Formula & Space group & Functional & Surface electron affinity (EA) from the exchange-correlation functional used for the slab [eV] & Surface ionization energy calculated with the slab's functional [eV] \\
\hline
(111)-oriented Cs$_{2}$GeCl$_{6}$ surface & Fm-3m, #225 & r2SCAN+rVV10 & 4.28 & 6.80 \\